CaLiAs [Pnma, orthorhombic], temperature: 300; r2SCAN; phonon mean free path at which the normalized cumulative κL reaches 0.5 (BTE with r2SCAN, T = 300 K): 24.0 nm